compound; symmetry; theory; result
tetragonal KAg2CuO4; P4/mmm; r2SCAN; "spin polarisation of a current along its best direction 0.0 %; largest altermagnetic splitting 0.00 eV; mean altermagnetic splitting 0.000 eV"
cubic NaMnH3; Pm-3m; r2SCAN; "spin polarisation of a current along its best direction 0.0 %; largest altermagnetic splitting 0.00 eV; mean altermagnetic splitting 0.000 eV"
MnP-type FeS; -; r2SCAN; "spin polarisation of a current along its best direction 70 %; largest altermagnetic splitting 0.58 eV; mean altermagnetic splitting 0.073 eV; lead of the best altermagnetic order over the best other 46.6 meV per magnetic atom"
orthorhombic KCu2F6; Ima2; r2SCAN; "spin polarisation of a current along its best direction 0.0 %; largest altermagnetic splitting 0.00 eV; mean altermagnetic splitting 0.000 eV; lead of the best altermagnetic order over the best other -6.8 meV per magnetic atom"
rhombohedral RbFe(SeO3)(SeO4); R-3m; r²SCAN+U; "spin polarisation of a current along its best direction 0.0 %; largest altermagnetic splitting 0.00 eV; mean altermagnetic splitting 0.000 eV"
MnOF; P41212; r²SCAN+U; "spin polarisation of a current along its best direction 0.0 %; largest altermagnetic splitting 0.00 eV; mean altermagnetic splitting 0.000 eV; lead of the best altermagnetic order over the best other -25.2 meV per magnetic atom"
Cs2Mn4Sb3H; Amm2; r²SCAN+rVV10; "spin polarisation of a current along its best direction 0.0 %; largest altermagnetic splitting 0.00 eV; mean altermagnetic splitting 0.000 eV; lead of the best altermagnetic order over the best other -0.5 meV per magnetic atom"
Mn3Fe2O2F8; P42/mnm; r²SCAN+U; "spin polarisation of a current along its best direction 0.0 %; largest altermagnetic splitting 0.00 eV; mean altermagnetic splitting 0.000 eV; lead of the best altermagnetic order over the best other -1.3 meV per magnetic atom"
OsNCl4; Cmc21; r2SCAN; "spin polarisation of a current along its best direction 0.0 %; largest altermagnetic splitting 0.00 eV; mean altermagnetic splitting 0.000 eV; lead of the best altermagnetic order over the best other -4.2 meV per magnetic atom"
monoclinic BaRuO4; P2_1; r2SCAN; "spin polarisation of a current along its best direction 0.0 %; largest altermagnetic splitting 0.00 eV; mean altermagnetic splitting 0.000 eV; lead of the best altermagnetic order over the best other -10.9 meV per magnetic atom"
orthorhombic Mn2OCl2; F222; r2SCAN; "spin polarisation of a current along its best direction 0.0 %; largest altermagnetic splitting 0.00 eV; mean altermagnetic splitting 0.000 eV; lead of the best altermagnetic order over the best other -10.6 meV per magnetic atom"
LiNiO2; P21/c; r²SCAN+U; "spin polarisation of a current along its best direction 0.0 %; largest altermagnetic splitting 0.00 eV; mean altermagnetic splitting 0.000 eV; lead of the best altermagnetic order over the best other -2.6 meV per magnetic atom"
tetragonal TiVBr6; P4_2/m; r²SCAN+U+rVV10; "spin polarisation of a current along its best direction 0.0 %; largest altermagnetic splitting 0.00 eV; mean altermagnetic splitting 0.000 eV; lead of the best altermagnetic order over the best other -13.2 meV per magnetic atom"
CoNbO4; I41md; r²SCAN+U; "spin polarisation of a current along its best direction 0.0 %; largest altermagnetic splitting 0.00 eV; mean altermagnetic splitting 0.000 eV"
tetragonal Fe2TiS4; I-42m; r2SCAN; "spin polarisation of a current along its best direction 0.0 %; largest altermagnetic splitting 0.00 eV; mean altermagnetic splitting 0.000 eV; lead of the best altermagnetic order over the best other -0.4 meV per magnetic atom"
CsCr2S2F; P4/mmm; r²SCAN+rVV10; "spin polarisation of a current along its best direction 20 %; largest altermagnetic splitting 1.23 eV; mean altermagnetic splitting 0.357 eV; lead of the best altermagnetic order over the best other 4.1 meV per magnetic atom"